Simulation summary

r²SCAN predicts that VMo2Cr [Pmna] has a unit cell volume (Z = 2) of 115.8 Å³.

HSE06 gives Al2Ga2GeAs2Se [C2] a unit cell volume (Z = 2) of 375.3 Å³.

r²SCANh gives TlCu12In6Al5S24 [P1] a unit cell volume of 965.8 Å³, a number of formula units Z of 1 and a volume per atom of 20.12 Å³.

PBEsol predicts that ThRhSi2 [Cmcm] has a unit cell volume of 291.4 Å³, a number of atoms in the cell of 16 and a volume per atom of 18.21 Å³.

r²SCAN+rVV10 gives Ba6CoSc2Ta3O18 [P-3m1] a unit cell volume (Z = 1) of 401.1 Å³.

PET-MAD-S 1.6 (machine-learned potential) gives Ta4VCN4 [Cm] a unit cell volume of 210.5 Å³ and a number of atoms in the cell of 20.

OFR2 gives CoNiP [P4/nmm] a unit cell volume (Z = 2) of 63.63 Å³.

SevenNet-l3i5 (machine-learned potential) predicts that Cu2Au6In [Immm] (remark: doubtful: it relaxed to a cell whose proportions differ from the given one's by over 8%) has a unit cell volume of 310.8 Å³ and a number of atoms in the cell of 18.

r²SCAN predicts that TiO2 [Pbcn] has a unit cell volume of 246.7 Å³ and a number of formula units Z of 8.

r²SCAN gives CuAgGe2N2O2 [Pm] a unit cell volume of 111.6 Å³ and a number of atoms in the cell of 8.

PBEsol gives ZrNb2Ti3Ge2Si [Amm2] a unit cell volume (18 atoms) of 294.3 Å³ and a volume per atom of 16.35 Å³.

HSE06 predicts that Li4SiO4 [P-421c] has a unit cell volume of 176.6 Å³ and a number of atoms in the cell of 18.

r²SCAN gives Sr4CaZn [P4/mmm] a unit cell volume of 267.1 Å³ and a number of formula units Z of 1.

PBE gives PtSi2C2Sn [Imm2] a unit cell volume (12 atoms) of 172.3 Å³.

r²SCAN+rVV10 predicts that HgGa2Po4 [I-4] has a unit cell volume of 483.7 Å³ and a number of formula units Z of 2.

r²SCAN+U predicts that Y4CuCo3O12 [P-1] has a unit cell volume (20 atoms) of 209.4 Å³.